Calculated properties

NbW₃ (Immm, orthorhombic), pressurized to 8 GPa by PBEsol+DMFT => Sommerfeld parameter γ 3.424 mJ/(mol K²)
Mg₈Pt₂Ge (C2/m, monoclinic) by r²SCAN => energy above hull (E_hull) 53 meV per atom, cohesive energy 3.12 eV/atom, Fermi-level density of states 0.30 per eV per atom, bare electronic specific heat coefficient γ 7.8 mJ/(mol K²), ρ 5.18 g/cm^3, formation energy per atom including spin-orbit coupling -0.481 eV/atom
Y₄CoPt₃ (Pmm2, orthorhombic) by r²SCAN => energy above hull (E_hull) 61 meV per atom, cohesive energy 5.78 eV/atom, Fermi-level density of states 0.70 per eV per atom, bare electronic specific heat coefficient γ 13.28 mJ/(mol K²), ρ 9.40 g/cm^3, formation energy per atom including spin-orbit coupling -0.980 eV/atom
MgCoGe (P4/nmm, tetragonal) by r²SCAN => energy above hull (E_hull) 0.0 meV per atom, cohesive energy 3.65 eV/atom, Fermi-level density of states 0.41 per eV per atom, bare electronic specific heat coefficient γ 2.91 mJ/(mol K²), ρ 5.69 g/cm^3
Zr₃GeO (Cmcm, orthorhombic) by a learned potential, harmonic, on a structure that the potential relaxed and DFT didn't => MLIP ratio of the top to the bottom of the first phonon gap (1 if gapless) 1.33, EZP (ML potential) 41.8 meV per atom, vibrational contribution to the entropy at T = 298 K (ML potential) 133.5 J/(mol K)
NaCl-type CaTe by r²SCAN => orientation-averaged linear thermal expansion coefficient αL(300 K) 14.93 10⁻⁶/K, Grüneisen γ(300 K) 1.463, heat capacity at constant pressure (300 K) 49.20 J/(mol K), third-law entropy at 298.15 K 80.54 J/(mol K) [measured: standard entropy = 80.8 J/(mol K) (B1, 298.15 K)]
monoclinic K₂TeBr₆ (P2₁/c, monoclinic) by r2SCAN+rVV10 => lattice vibrational entropy at 50 K 97.2 J/(mol K), lattice vibrational entropy at 100 K 209.7 J/(mol K), lattice vibrational entropy at 200 K 350.1 J/(mol K), lattice vibrational entropy at 298 K 437.4 J/(mol K), lattice vibrational entropy at 600 K 592.2 J/(mol K), lattice vibrational entropy at 1000 K 706.5 J/(mol K)
Cu₂MnGaSe₄ (I4̄2m, tetragonal) by r²SCAN => energy above hull (E_hull) 12 meV per atom, cohesive energy 3.57 eV/atom, Fermi-level density of states 0.40 per eV per atom, bare electronic specific heat coefficient γ 7.44 mJ/(mol K²), ρ 5.34 g/cm^3